Calculated properties

AlGaTe3 (space group Cmc21); HSE06+D3(BJ); unit cell volume 548.1 Å³; number of atoms in the cell 20; volume per atom 27.41 Å³
trigonal Te (space group P3121); PET-OMat-S+D3(BJ) (machine-learned potential); unit cell volume 98.21 Å³; number of atoms in the cell 3